Within r²SCAN, Sr2FeH6 [#225] is found to have a hull distance of 0.0 meV/atom, an E_coh per atom of 3.05 eV/atom and a mass density of 3.88 g/cc.

AlTa3O6 [#182] was studied in HSE06, where its calculated bandgap equals 2.27 eV.

Sc4SeS5 [C2/m] was studied in r²SCAN, where its r.m.s. amplitude of vibration of sulfur parallel to the a axis at 298 K equals 0.098 angstrom, its √⟨u_b²⟩ of S at 298 K equals 0.088 angstrom and its u_rms,∥c(S, 298 K) equals 0.096 angstrom.

Within r²SCAN, Ca2RhIrGe4 [#38] is found to have a principal EFG component Vzz at the Rh site of -3.89 ×10²¹ V/m².

CuAl2(211)/LaTaO4(011) was studied in r2SCAN+rVV10 (remark: this method failed a lab check: work of separation), where its ideal work of separation (W_sep) equals 1.09 J/m2.

V2CrCo3Ga2 [#224] was studied in r²SCAN, where its logarithmic volume derivative of the magnetic moment equals 1.85 and its K equals 192 GPa.

Nb4V12BeB9(001) surface [#124] was studied in r²SCAN, where its work function equals 4.73 eV.

Within r²SCAN, CaIn5O8 [F-43m] is found to have an interband ε2 at 3 eV of 0.21 and an interband ε2 at 5 eV of 1.2.

Within r²SCAN, NaTaS2 [P63/mmc] is found to have a heat of formation of -1.37 eV/atom.

The point defect F_O in BaGeTeO6 [#149] was studied in r2SCAN with HSE06 band edges (remark: further charges may be stable), where its emission FWHM at 300 K for hole capture in charge state -1 equals 0.73 eV.

K2Cu2TeO6 [#12] was studied in r²SCAN, where its me* (DOS) equals 16 m_0, its electron effective density of states (Nc) at 300 K equals 1.6e+21 cm^-3, its separation between the lowest conduction band and the next one of the same spin equals 0.08 eV, its hole effective mass equals 6.1 m_0, its m*_DOS,h equals 14 m_0 and its Nv at 300 K equals 1.2e+21 cm^-3.

Within LDA, BaSc2HfO6 [#146] (remark: doubtful) is found to have a directionally averaged hole effective mass (harmonic mean) of 3.013 m_0.

C15H13BrO3S [#4] was studied in r2SCAN+rVV10 shifted to the HSE06 gap, where its n(589 nm) at 33° from c equals 1.93, its refractive index nb at 589 nm equals 2.02 and its refractive index at 589 nm in a direction 37° from the a axis equals 2.47.

Within r2SCAN shifted to the HSE06 gap, Ca4Ti3O10 [I4/mmm] is found to have a n(0) of 2.14, an electronic dielectric constant of 4.59, an optical constant n at 589 nm of 2.21, a long-wavelength birefringence of 0.029, a birefringence (λ = 589 nm) of 0.032 and an Abbe number of 22.

Within r2SCAN with spin–orbit coupling, electrons in Sr4Hf3TiO12 [P-1] is found to have a maximum S²σ/τ at 300 K of 7.0 ×10¹⁰ W/(m K² s), a maximum S²σ/τ at 600 K of 13 ×10¹⁰ W/(m K² s) and a maximum S²σ/τ at 900 K of 19 ×10¹⁰ W/(m K² s).

Sr3Ca5As4 [#5] (sheared by +3.38% between the [010] and [001] axes) was studied in SOGGA, where its min. optical phonon freq. at Γ (imag. as negative) equals 36.52 1/cm.

Within HSE06 with spin–orbit coupling, CB electrons in SrMgO2 [#62] is found to have a maximum S²σ/τ at 300 K of 2.5 ×10¹⁰ W/(m K² s), a maximum S²σ/τ at 600 K of 7.0 ×10¹⁰ W/(m K² s) and a maximum S²σ/τ at 900 K of 13 ×10¹⁰ W/(m K² s).

CB electrons in CaYCuSe2S [#63] was studied in r2SCAN with spin–orbit coupling, where its maximum S²σ/τ at 300 K equals 4.2 ×10¹⁰ W/(m K² s), its maximum S²σ/τ at 600 K equals 12 ×10¹⁰ W/(m K² s) and its maximum S²σ/τ at 900 K equals 21 ×10¹⁰ W/(m K² s).

FeAl2O4 [#141] was studied in r2SCAN+U, where its antiferromagnetic-to-paramagnetic transition temperature equals 24 K, its T_ord (mean field) equals 47 K, its ΘCW equals -71 K, its spin wave (SW) bandwidth WSW equals 6.0 meV and its maximum spin-wave velocity equals 1.8 km s⁻¹. As measured, FeAl2O4 (spinel, Fd-3m) has a Néel temperature of 12 K and a Curie-Weiss temperature of -130 K (8% Fe on B site, magnetic susceptibility).

Hole-type charge carriers in Pt2CuIn [#123] was studied in r2SCAN with spin–orbit coupling (remark: The undoped crystal's own electrons and holes change the coefficient by 10 μV/K or more up to 10²¹ per cm³ at 300 K, up to 10²¹ at 600 K and up to 10²¹ at 900 K, and the second set's often at heavier doping and lower temperature too. Those values hang on the overlap, and on giving electrons and holes the same relaxation time), where its maximum S²σ/τ at 300 K equals 0.033 ×10¹⁰ W/(m K² s), its maximum S²σ/τ at 600 K equals 0.086 ×10¹⁰ W/(m K² s) and its maximum S²σ/τ at 900 K equals 0.13 ×10¹⁰ W/(m K² s).

Ti2S3Te [#156] (under 6 GPa) was studied in rVV10, where its average volume per atom equals 19.3 Å³/atom.

Within r²SCAN, ThPu2N4 [#63] is found to have a calculated energy gap including spin-orbit interaction of 0.00 eV.

BaMg2InSn [#129] was studied in r²SCAN, where its average Bader charge of Ba equals 1.22 e, its average Bader charge of Mg equals 1.39 e, its average Bader charge of In equals -1.35 e and its average Bader charge of Sn equals -2.64 e.

Within r²SCAN, Co2BeZn [#187] (remark: the magnetic order is undecided) is found to have a magnetic moment of 0.00 μ_B/atom.